First-principles data

compound	symmetry	theory	remark	total magnetic moment [μB per formula unit]
MnGa2O4	C2/m	r2SCAN+rVV10	not the ground state	5.00